Simulation summary

SCAN+rVV10 gives the (10-11) surface of MgMn2F6 (R-3) (9.2 Å film) (remark: doubtful: it includes the strain energy of another functional's geometry) an E_surf of 0.46 J m-2.